Calculated properties

- chalcopyrite SnBeAs2: r2SCAN+rVV10 unit-cell volume (16 atoms) 352.0 Å³
- Mg2SeTe (R-3m): PBEsol+D4 unit-cell volume (hexagonal axes) 269.5 Å³, number of formula units Z 3
- RhNiCo2W2 (C2): PET-OMAD-S (machine-learned potential) unit-cell volume 150.3 Å³, number of formula units Z 2
- Ca36N11HTe18 (C2): r2SCAN unit-cell volume 3307 Å³, number of formula units Z 2